DFT results

Formula & Method & Remark & Conduction offset (film less substrate) [eV] & experimental value \\
\hline
CdGeAs$_2$(101) (I$\bar{4}$2d) on top of AgAlSe$_2$(101) (I$\bar{4}$2d), lattice match 2 & HSE & this method missed its lab check & -1.25 & - \\
ZnSe(110) (F$\bar{4}$3m) on top of ZnS(110) (F$\bar{4}$3m) & r2SCAN+rVV10 & this method missed its lab check & -0.33 & - \\
TiO$_2$(112) (I4$_1$/amd) on top of Si(100) (Fd$\bar{3}$m) & r2SCAN+rVV10 with HSE06 band edges & - & -0.901 & the interface of Si with TiO2 (amorphous): conduction band offset 0.1 eV (TiO2's edge is the higher, film) \\
Si(110) (Fd$\bar{3}$m) on top of BeTe(110) (F$\bar{4}$3m) & r2SCAN+rVV10 with dielectric-dependent hybrid r2SCAN band edges & this method missed its lab check & -1.19 & - \\